First-principles data

r²SCAN run on CaY3Pd12 in No. 123 finished: average Ca Bader charge = 1.33 e, average Y Bader charge = 1.74 e, average Pd Bader charge = -0.55 e